DFT results

r²SCAN predicts that orthorhombic Rh5Sr2Ge4 [Fmmm] has a Ge quadrupolar coupling constant CQ (absolute value) of 49.4 MHz and a highest Ge NQR frequency of 7.87 MHz.
GGA-PBEsol gives monoclinic CuLaSnAsP [Cm] a mean radius of the first coordination shell around the tin site of 2.746 angstrom.
r2SCAN+rVV10 predicts that rhombohedral Y8Ge3Te3Se [R-3m] has a formation energy from the elements of -1.39 eV/atom.
r²SCAN gives orthorhombic TiLu2O5 [Pnma] a pressure derivative of the band gap of 3.9 meV/GPa, a theoretical volume deformation potential of the band gap aV of -0.60 eV, a theoretical rate of change of the minimum vertical gap with the natural logarithm of volume of -0.36 eV and a bulk modulus of 156 GPa.
r2SCAN + spin-orbit coupling predicts that n-type conduction in cubic potassium closo-hexaborate (K2B6H6) [Fm-3m] has an absolute Seebeck coefficient S(T = 600 K) at doping level N = 1e+18 cm⁻³ of -721 uV/K, an absolute Seebeck coefficient S(T = 600 K) at doping level N = 1e+19 cm⁻³ of -523 uV/K, an absolute Seebeck coefficient S(T = 600 K) at doping level N = 1e+20 cm⁻³ of -329 uV/K and an absolute Seebeck coefficient S(T = 600 K) at doping level N = 1e+21 cm⁻³ of -167 uV/K.
HSE predicts that the N-Al pair (NSi–AlSi) in elemental silicon (Si) has a (0/−1) acceptor level above the valence band of 1.07 eV and a (0/−1) acceptor level below the conduction band of 0.07 eV.
BEEF-vdW predicts that the (1 0 0) facet of orthorhombic VCdO3 [Pnma] (7.1 Å film) has a largest single-site spin moment (m_max) of 0.943 μB.
r2SCAN+U predicts that orthorhombic NbCr2MnO8 [Cmmm] has a shortest Mn–O distance of 1.91 angstrom, a shortest Cr–O distance of 1.92 angstrom and a shortest Nb–O distance of 1.97 angstrom.
r2SCAN with HSE06 band edges predicts that a substitutional N impurity at the O site (NO) in tetragonal dizinc titanate (site 8d at 0.02 0.26 0.25, in the growth that favours it most) has an E_f(q = +2, EF = E_VBM) of 0.59 eV, an E_f(q = +1, EF = E_VBM) of 1.23 eV, an E_f(q = 0, EF = E_VBM) of 2.58 eV and an E_f(q = -1, EF = E_VBM) of 4.17 eV.
r²SCAN gives NaAg5F6 [C2/m] an electron effective mass of 0.49 m_0.
r²SCAN gives Ba2Cd(BO3)2 [C2/m] an elastic modulus c46 of 6.5 GPa.
r2SCAN+rVV10 gives triclinic C13H9Cl2N5 [P-1] a mean atoms-in-molecules (AIM) charge on C of 0.19 e, a mean atoms-in-molecules (AIM) charge on H of 0.13 e, a mean atoms-in-molecules (AIM) charge on N of -0.63 e and a mean atoms-in-molecules (AIM) charge on Cl of -0.23 e.